Calculated properties

Within r2SCAN+U, Li<sub>3</sub>Mn(HPO<sub>4</sub>)(PO<sub>4</sub>) in P2<sub>1</sub> is found to have a Curie Weiss temperature of -2.0 K.
Within BEEF-vdW, cubic BaOsO<sub>3</sub> (remark: without LO-TO splitting) is found to have a highest zone-center phonon of 514 cm-1.
Within HSE06 + spin-orbit coupling, HfZrTiNi<sub>2</sub>Pd<sub>2</sub>As<sub>4</sub> in Pm is found to have a undoped conductivity over relaxation time (300 K) of 16 ×10¹⁸ per Ω m s, a undoped conductivity over relaxation time (600 K) of 19 ×10¹⁸ per Ω m s and a undoped conductivity over relaxation time (900 K) of 23 ×10¹⁸ per Ω m s.
Within r2SCAN+rVV10, Mg<sub>2</sub>HgO<sub>3</sub> in C2/m is found to have a volume of 11.6 Å³/atom.
Within r2SCAN, BiZrNbO<sub>6</sub> in P-31c is found to have an energy above hull of 77 meV/atom, a cohesive energy of 6.20 eV/atom, a density of 6.54 g/cm³ and a formation energy with spin-orbit coupling of -2.646 eV/atom.
Within r2SCAN, CaP in P-6m2 is found to have an electrons per atom (filled shells, P 3p) of 4.5 and a band centre from the valence band top (filled shells, P 3p) of -2.41 eV.
Within r2SCAN, Sc7Sn3C2 in Cmmm is found to have a field gradient Vzz (C) of -0.46 ×10²¹ V/m² and a field gradient's asymmetry (C) of 0.43.
Within r2SCAN+U, Rb<sub>3</sub>CaNi<sub>2</sub>F<sub>9</sub> in P-3m1 is found to have a field gradient Vzz (Ca) of -0.54 ×10²¹ V/m², a field gradient's asymmetry (Ca) of 0.00, a quadrupole coupling size (Ca) of 0.532 MHz, a highest NQR line (Ca) of 0.114 MHz, a field gradient Vzz (Ni) of 0.036 ×10²¹ V/m² and a field gradient's asymmetry (Ni) of 0.00.
Within r2SCAN, the (20-21) surface plane of Yb<sub>4</sub>Mg<sub>3</sub>H<sub>14</sub> in P-62m (2 H (out of 5 H) termination above H) is found to have a work function of 3.02 eV.
Within r2SCAN, LaTiGe in P4/nmm is found to have an elastic constant (C11) of 118 GPa, an elastic constant (C12) of 54.6 GPa, an elastic constant (C13) of 38.1 GPa, an elastic constant (C33) of 89.8 GPa, an elastic constant (C44) of 40.5 GPa and an elastic constant (C66) of 61.5 GPa.
Within r2SCAN + spin-orbit coupling, holes in scheelite-type SrMoO<sub>4</sub> in I4<sub>1</sub>/a is found to have a Seebeck coefficient at 900 K (doping 1e+18 per cm³) of 857 μV/K, a Seebeck coefficient at 900 K (doping 1e+19 per cm³) of 659 μV/K, a Seebeck coefficient at 900 K (doping 1e+20 per cm³) of 461 μV/K and a Seebeck coefficient at 900 K (doping 1e+21 per cm³) of 264 μV/K.
Ca2(C2O4)Cl2·2H2O in C2/m was studied in r2SCAN, where its bulk over shear modulus equals 1.78, its longitudinal sound speed equals 5.90 km/s, its transverse sound speed equals 3.34 km/s, its mean sound speed equals 3.72 km/s, its Debye temperature equals 487 K and its minimum lattice thermal conductivity equals 1.4 W/(m K).
Cu<sub>2</sub>MgSiSeS<sub>3</sub> in Pmn2<sub>1</sub> was studied in r2SCAN, where its computed band gap equals 1.94 eV.
Pd2AgAl8 in C2/m was studied in r2SCAN, where its absorption of a small sphere in water (400 to 700 nm) equals 8.7 μm²/μm³ and its absorption of a small sphere in water (700 to 1350 nm) equals 3.8 μm²/μm³.
Ba4AgIn2 in I4/mmm was studied in r2SCAN, where its width of hyperbolic range equals 0.00 eV and its mean interband ε2 from 800 to 2500 nm equals 25.
Dysprosium on the copper site in anti-ReO3 tricopper nitride (assuming phase equilibrium with the bulk decomposition products) was studied in r2SCAN with HSE06 band edges (remark: further charges may be stable), where its formation energy with Fermi level at valence band top (charge +2) equals 1.11 eV, its formation energy with Fermi level at valence band top (charge +1) equals 1.91 eV and its formation energy with Fermi level at valence band top (charge 0) equals 2.76 eV.
Within r2SCAN, α-AgVO<sub>3</sub> is found to have a mean Bader basin volume (Ag) of 18.4 Å³, a mean Bader basin volume (V) of 7.7 Å³ and a mean Bader basin volume (O) of 15.3 Å³.
The 121Sb Mössbauer spectrum of FeSbO2 in R-3m was studied in r2SCAN, where its isomer shift against InSb (Sb) equals -4.65 mm/s, its quadrupole coupling (Sb) equals -11.49 mm/s, its field gradient Vzz (Sb) equals 26.2 ×10²¹ V/m² and its field gradient's asymmetry (Sb) equals 0.00.
Electrons in Ba2PN3 in P-1 was studied in HSE06 + spin-orbit coupling, where its Seebeck coefficient at 600 K (doping 1e+18 per cm³) equals -634 μV/K, its Seebeck coefficient at 600 K (doping 1e+19 per cm³) equals -436 μV/K, its Seebeck coefficient at 600 K (doping 1e+20 per cm³) equals -246 μV/K and its Seebeck coefficient at 600 K (doping 1e+21 per cm³) equals -95 μV/K.
Nb<sub>3</sub>Ga<sub>2</sub>C in P4<sub>1</sub>32 was studied in r2SCAN, where its states at the Fermi level equals 0.26 per eV per atom.
Within HSE06, Ti<sub>4</sub>AlN<sub>2</sub>S in P-6m2 is found to have a lowest optical phonon at the zone centre (negative if imaginary) of 131.1 cm⁻¹.
The (0001) surface plane of Ti<sub>2</sub>Pt<sub>2</sub>C in P-3m1 (slab: large) was studied in r2SCAN, where its adsorption energy of F by r2SCAN equals 0.43 eV.
Within r2SCAN, V<sub>2</sub>WTe<sub>6</sub> in C2/m is found to have a Curie Weiss temperature of -205 K.
Within r2SCAN, Cd<sub>4</sub>Be<sub>3</sub>Si<sub>3</sub>O<sub>12</sub>Se in P-43n is found to have a rms displacement along one axis at 298 K (Cd) of 0.093 Å, a rms displacement along one axis at 298 K (Be) of 0.080 Å, a rms displacement along one axis at 298 K (Si) of 0.068 Å, a rms displacement along one axis at 298 K (O) of 0.090 Å and a rms displacement along one axis at 298 K (Se) of 0.094 Å.